compound & space group & case & theory & remark & result & observed \\
\hline
SrRuPF & P4/nmm & (100) surface, 6.0 Å film & DFT-HSE06 & doubtful: it includes the strain energy of another functional's geometry & surface energy per unit area 1.3 J/m2 & - \\
Ba2SrThTe7 & Imm2 & - & r2SCAN+rVV10 & - & lattice thermal conductivity along the most conductive direction at 300 K (BTE, r2SCAN) 0.63 W/m·K & - \\
Mg3In4Al & I4/mmm & - & DFT-r2SCAN & - & Al NQCC (absolute value) 1.22 MHz; highest nuclear quadrupole resonance frequency of aluminum 0.367 MHz & - \\
Mn(BF4)2 & C2/m & - & r2SCAN+U+rVV10 & elastically unstable & C44 16.7 GPa; C55 22.5 GPa; C66 2.4 GPa; C15 -14.6 GPa; C25 -10.3 GPa; C35 -1.6 GPa & - \\
Cu5SnGe & P4/mmm & - & DFT-r2SCAN & - & Cu 3d contribution to N(E_F) in states per eV per Cu atom 0.11; Sn 5s contribution to N(E_F) in states per eV per Sn atom 0.071; Sn 5p contribution to N(E_F) in states per eV per Sn atom 0.47; Ge 4s contribution to N(E_F) in states per eV per Ge atom 0.045; Ge 4p contribution to N(E_F) in states per eV per Ge atom 0.47 & - \\
Sc2Te5O13 & P-1 & - & r2SCAN+rVV10 & - & n-type DOS effective mass 1.7 m0; N_c at 300 K 5.7e+19 cm^-3; energy separation between the two lowest conduction bands 0.18 eV; hole mass 2.4 m0; m_dh* 4.0 m0; effective density of states at the valence band edge at 300 K 2e+20 cm^-3 & - \\
hexagonal BN & - & p-type carriers & r2SCAN + SOC & - & Seebeck coefficient S at T = 900 K and doping concentration 1e+18 cm⁻³ 832 μV K⁻¹; Seebeck coefficient S at T = 900 K and doping concentration 1e+19 cm⁻³ 634 μV K⁻¹; Seebeck coefficient S at T = 900 K and doping concentration 1e+20 cm⁻³ 435 μV K⁻¹; Seebeck coefficient S at T = 900 K and doping concentration 1e+21 cm⁻³ 236 μV K⁻¹ & - \\
spinel Dy2CdS4 & - & - & r2SCAN+rVV10 & - & mean Dy on-site force constant 147 N/m; mean Cd on-site force constant 82 N/m; mean S on-site force constant 114 N/m & - \\
α-Al2O3 & R-3c & F on O's site next to Zr on Al's site & DFT-r2SCAN & - & double donor level (+/2+) above E_v 4.70 eV; donor level (0/+) above E_v 5.68 eV; acceptor level (-/0) above E_v 5.84 eV; double acceptor level (2-/-) above E_v 6.35 eV & - \\
FeRh2Co & I-4m2 & - & DFT-PBEsol & without LO-TO splitting & highest optical phonon frequency at Γ 246 cm-1 & - \\
HfSn3Se8 & P-3m1 & with the lattice vectors of VSn3Se8 & HSE06+D3(BJ) & - & computed minimum direct energy gap 0.653 eV & - \\
Mg7ZnCo8N8 & P-4m2 & - & DFT-r2SCAN & - & shear elastic modulus 40 GPa; modulus of elasticity in tension 108 GPa & - \\
ZnGa2O4 spinel & - & - & DFT-r2SCAN & - & lightest principal electron mass 0.27 m0; heaviest principal electron mass 0.27 m0; CB to CB+1 separation ΔE at the CBM k-point 3.60 eV; minimum energy separation to the next conduction band for states near the CBM 3.52 eV; magnitude of the exchange splitting of the conduction band edge 0.00 eV; minimum eigenvalue of the hole effective-mass tensor 2.07 m0 & - \\
hcp Sc & P63/mmc & - & DFT-PBEsol & - & computed band gap 0.0 eV & band gap 0 eV (a metal, no gap) \\
AgC2S2O6F6 & P-1 & (001) surface plane, terminated by 2 F, with F beneath, from the bulk band edges & r2SCAN+rVV10 & - & surface ionisation energy 7.4 eV & - \\
Mn2F7 & C2/c & - & DFT-HSE06 & - & computed band gap 0.6 eV & - \\
K2Hg(CN)4 & Fd-3m & - & revPBE & - & enthalpy of formation 0.0 eV/atom & formation enthalpy -32.2 kJ/mol \\
TeO2 & C2/c & (010) surface, ending in Te over 2 O & r2SCAN+rVV10 & - & surface energy per unit area 0.4 J/m2 & - \\
CuBSe2 & C2/m & - & DFT-r2SCAN & - & unscreened Drude ħω_p 2.71 eV; lowest unscreened intraband plasma energy over electric-field directions 1.36 eV; LSPR quality factor −ε′/ε″ (λ = 633 nm) 0.11; opaque-surface solar absorptance α_sol 60 %; daylight transmittance of a 10 nm film 71 %; mean imaginary dielectric constant ε₂ due to interband transitions at wavelengths of 800 to 2500 nm 10 & - \\
HgMn3Se3Te & P3m1 & - & WC & not the ground state & magnetic moment per atom 1.9 Bohr magnetons per atom & - \\
Sr3Ga3SbSi2O14 & P321 & p-type carriers & r2SCAN + SOC & The holes are so heavy that they may hop rather than move in bands, which the calculation assumes & Seebeck coefficient S at T = 300 K and doping concentration 1e+18 cm⁻³ 779 μV K⁻¹; Seebeck coefficient S at T = 300 K and doping concentration 1e+19 cm⁻³ 581 μV K⁻¹; Seebeck coefficient S at T = 300 K and doping concentration 1e+20 cm⁻³ 383 μV K⁻¹; Seebeck coefficient S at T = 300 K and doping concentration 1e+21 cm⁻³ 189 μV K⁻¹ & - \\
Ag5Li3 & P4/mmm & pressure: 6 GPa & DFT-r2SCAN & - & a-axis lattice constant 2.882 Å; lattice parameter c 14.93 Å; crystallographic density D_x 7.498 g cm⁻³; average nearest-neighbor distance 2.721 Å; shortest Li nearest-neighbour distance 2.619 Å; maximum first-shell bond length around lithium 2.882 Å & - \\
Zr6InGa2N3 & C2/m & - & r2SCAN+rVV10 & - & enthalpy of formation -1.3 eV/atom & - \\
FeNiPt2 & Cmmm & - & DFT-HSE06 & - & computed band gap 0.0 eV & - \\